Calculated properties

1. anatase hafnia: DFT (PBEsol) (remark: without LO-TO splitting) highest-frequency Γ mode without LO–TO splitting 659 cm^-1 [experiment: HfO2 (monoclinic, P21/c): highest zone-centre phonon 774 cm⁻¹ (highest Raman-active mode, Raman spectroscopy)]
2. CuAgB₂S₄ [I4̄, #82], +2.4% biaxial strain in the (100) plane, other dimensions held: DFT (PBEsol) (remark: without LO-TO splitting) highest-frequency Γ mode without LO–TO splitting 614 cm^-1
3. TaNbCN [P3m1]: MACE-MPA-0 (machine-learned potential) (remark: without LO-TO splitting) highest-frequency Γ mode without LO–TO splitting 481 cm^-1
4. Sc₅Co₄Ga [P4/mmm, #123]: PET-OMat-S (machine-learned potential) (remark: without LO-TO splitting) highest-frequency Γ mode without LO–TO splitting 303 cm^-1
5. BaSrAg₂P₂ [P3̄m1, #164]: HSE06 hybrid DFT (remark: without LO-TO splitting) highest-frequency Γ mode without LO–TO splitting 231 cm^-1
6. Cu2InAlS3Se [P1]: DFT (PBEsol) (remark: without LO-TO splitting) highest-frequency Γ mode without LO–TO splitting 416 cm^-1
7. Sc₃TiO₆ [P1̄, #2]: PBEsol+U (remark: without LO-TO splitting) highest-frequency Γ mode without LO–TO splitting 683 cm^-1
8. Ag2Sb [C2/c]: r2SCAN meta-GGA (remark: without LO-TO splitting) highest-frequency Γ mode without LO–TO splitting 131 cm^-1
9. BaAl₂S₄ (barium thioaluminate) [I422, #97]: DFT (PBEsol) (remark: without LO-TO splitting) highest-frequency Γ mode without LO–TO splitting 505 cm^-1
10. TiV₂O₄ [Imma, #74]: HSE06 hybrid DFT (remark: without LO-TO splitting) highest-frequency Γ mode without LO–TO splitting 740 cm^-1
11. Ag₃TaS₃Se [R3m, #160]: r2SCAN meta-GGA (remark: without LO-TO splitting) highest-frequency Γ mode without LO–TO splitting 396 cm^-1
12. Ti₃Cu₂Al [P4/mmm, #123]: HSE06 hybrid DFT (remark: without LO-TO splitting) highest-frequency Γ mode without LO–TO splitting 320 cm^-1